1. MgZnTe2 [Cm], holes: HSE06+SOC maximum power factor per unit relaxation time (PF/τ) at 300 K 5.9 ×10¹⁰ W/(m K² s), maximum power factor per unit relaxation time (PF/τ) at 600 K 17 ×10¹⁰ W/(m K² s), maximum power factor per unit relaxation time (PF/τ) at 900 K 29 ×10¹⁰ W/(m K² s)
2. YbRh2SiP [I4mm]: r2SCAN meta-GGA spectral reflectance R(λ) at 450 nm 41 %, spectral reflectance R(λ) at 550 nm 47 %, spectral reflectance R(λ) at 633 nm 55 %, spectral reflectance R(λ) at 650 nm 56 %
3. monoclinic Na2LiUS4 [P2/m]: r2SCAN meta-GGA ΔE_hull 20 meV per atom, cohesive energy (E_coh) 4.20 eV/atom, crystal density 4.06 g/cm3, energy of formation including the spin-orbit interaction -1.588 eV/atom
4. rhombohedral indium gallium zinc oxide [R3m], substitutional silicon on the gallium site (Si(Ga)): HSE06 hybrid DFT (remark: further charges may be stable) (+1/0) donor level above the valence band 3.00 eV, (+1/0) donor level below the conduction band 0.03 eV
5. hexagonal-diamond Ge [P63/mmc], interstitial Cu: HSE06 hybrid DFT (+1/0) donor level above the valence band 0.39 eV, (+1/0) donor level below the conduction band 0.00 eV; vs measured: Ge (Fd-3m): defect level above the valence band = 0.23 eV (for Cu, interstitial Cu, deep donor, level H3, p-type, DLTS)
6. tetragonal Fr4TlCl5 [I4]: r²SCAN+rVV10 effective mass of electrons 0.99 mₑ
7. orthorhombic CH3N2ORb [Pbca]: HSE06 hybrid DFT calculated Eg 6.0 eV
8. monoclinic K2Cu3As4O12 [C2/m]: r²SCAN shifted to the HSE06 gap refractive index in the long-wavelength limit 1.83, electronic contribution to the dielectric constant 3.35, real part of the complex refractive index at 589 nm 1.88, long-wavelength birefringence 0.175, optical anisotropy Δn (589 nm) 0.207, Abbe number 24
9. tetragonal V5MoCr4 [P4/mmm]: r2SCAN meta-GGA slope of ln(magnetic moment) vs. ln(volume) 4.43, bulk modulus 145 GPa
10. orthorhombic Ir3O5 [Pmn21]: r2SCAN meta-GGA (remark: the magnetic order is undecided) largest site-resolved magnetic moment 0.62 Bohr magnetons, μ_0M_s 0.00 T, spin polarization ratio at the Fermi energy (absolute value) 0.00 %, energy of the lowest non-ferromagnetic order relative to the ferromagnetic state -3 meV per magnetic atom
11. monoclinic Hg3Se2Te [Cm]: Stillinger-Weber (force field) cell volume per atom 30 Å³ per atom
12. orthorhombic La4NiRu2 [Fdd2]: r2SCAN meta-GGA Ru 4d orbital occupancy per atom 7.4, barycentre of the filled part of the Ru 4d band referenced to the Fermi energy -1.81 eV